Computed values

We ran r²SCAN on Ag3 Ca1 Ga1 [I4mm] and found that its wavenumber of the lowest-lying optical phonon at the Brillouin zone centre (negative if imaginary) is 78.77 cm^-1.
When Pt2Mo-type VNi2 [Immm] (-1.6% biaxial strain in the (010) plane) is calculated with MEAM (force field) (remark: doubtful: it relaxed to a cell whose proportions differ from the given one's by over 8%), the wavenumber of the lowest-lying optical phonon at the Brillouin zone centre (negative if imaginary) is 255.3 cm^-1.
We ran AM05 on cubic ZnO2 (+3% biaxial strain in the (001) plane, other dimensions held) and found that its wavenumber of the lowest-lying optical phonon at the Brillouin zone centre (negative if imaginary) is 113.4 cm^-1.
We ran r²SCAN on tetragonal Ag2CdI4 [I-42m] (-2.4% biaxial strain in the (100) plane) and found that its wavenumber of the lowest-lying optical phonon at the Brillouin zone centre (negative if imaginary) is 28.22 cm^-1, its average ε_∞ is 4.362 and its orientationally averaged refractive index in the long-wavelength limit is 2.088.
When ordered CuIn0.5Ga0.5O2 [Pnnm] is calculated with r²SCAN, the wavenumber of the lowest-lying optical phonon at the Brillouin zone centre (negative if imaginary) is 43.73 cm^-1, the average lattice thermal conductivity at 300 K is 14.69 W m⁻¹ K⁻¹ and the average κ_L at 300 K (isotopically pure) is 14.94 W m⁻¹ K⁻¹.
We ran GGA-PBEsol on Ga1 Nb5 [P2/m] (-0.75% uniaxial strain along [100]) (remark: doubtful: it relaxed to a cell whose proportions differ from the given one's by over 8%) and found that its wavenumber of the lowest-lying optical phonon at the Brillouin zone centre (negative if imaginary) is 97.55 cm^-1.
We ran GGA-PBEsol on Ge1 Hf1 Se4 [I41/a] (-1.2% uniaxial strain along [100]) and found that its wavenumber of the lowest-lying optical phonon at the Brillouin zone centre (negative if imaginary) is 49.93 cm^-1.
We ran r²SCAN on Fe2 Ge1 Si1 Y1 [I4mm] (remark: doubtful: it relaxed to a cell whose proportions differ from the given one's by over 8%) and found that its wavenumber of the lowest-lying optical phonon at the Brillouin zone centre (negative if imaginary) is 129.9 cm^-1.